DFT results

Ni$_{2}$Nb [Immm] / MS1 / cell volume V 76.25 Å³ / number of atoms in the cell 6
CuAl2-type dimanganese boride / r2SCAN / cell volume V 109.9 Å³ / number of atoms in the cell 12 / volume per atom 9.160 Å³
tetragonal NaSr2AsO [P4/mmm, #123] / HSE06 / cell volume V 113.9 Å³ / number of formula units Z 1
Al$_{5}$Mo [P6$_{3}$22] / PBE / cell volume V 185.7 Å³ / number of atoms in the cell 12
ZnLa$_{2}$O$_{4}$ [Pnma] / r2SCAN / cell volume V (Z = 4) 482.4 Å³
rosiaite-type calcium metaantimonate / PBE / cell volume V 129.5 Å³ / number of atoms in the cell 9
Zn$_{4}$Hg$_{3}$Te$_{7}$ [R3m] / PBEsol / cell volume V (hexagonal axes, Z = 3) 1291 Å³ / volume per atom 30.73 Å³
MoCr$_{2}$WTi$_{2}$ [C2/m] / MACE-MPA-0 (machine-learned potential) / cell volume V 183.5 Å³ / number of formula units Z 2
GaCsC$_{2}$S$_{6}$ [R$\bar{3}$] / PET-OMat-S (machine-learned potential) / cell volume V (hexagonal axes) 772.0 Å³ / number of formula units Z 3 / volume per atom 25.73 Å³
Cu3Au-type Zn$_{3}$Ti / r2SCAN / cell volume V 58.32 Å³ / number of formula units Z 1
Ba$_{2}$AsI [R$\bar{3}$m] / r2SCAN / cell volume V (hexagonal axes) 507.1 Å³ / number of formula units Z 3
CuLa$_{2}$Si$_{2}$ [C2/m] / r2SCAN / cell volume V 454.8 Å³ / number of atoms in the cell 20